Simulation summary

## NiVF6 (space group R-3), at the lattice parameters of NiWF6
PBEsol results
lowest optical phonon at the zone centre (negative if imaginary): 88.18 cm⁻¹

## CuInSe2 (space group P-4m2)
PBEsol results
lowest optical phonon at the zone centre (negative if imaginary): 50.45 cm⁻¹
mean lattice thermal conductivity at 300 K: 8.460 W/(m K)
lattice thermal conductivity across the c axis at 300 K: 8.819 W/(m K)
mean lattice thermal conductivity at 300 K with a single isotope of each element: 8.541 W/(m K)
experiment: CuInSe2 (I-42d): thermal conductivity 0.086 W/(cm K) (273 K); CuInSe2 (chalcopyrite, I-42d): thermal conductivity 3.7 W/(m K) (300 K)

## TaPt2 (space group Cmcm), [001]–[100] shear strain: +1.5%
PBEsol results
lowest optical phonon at the zone centre (negative if imaginary): 60.93 cm⁻¹

## Ir3Pb2Al (space group P4/mmm), at the lattice parameters of Ir3Ga2Al
r2SCAN results
lowest optical phonon at the zone centre (negative if imaginary): 89.60 cm⁻¹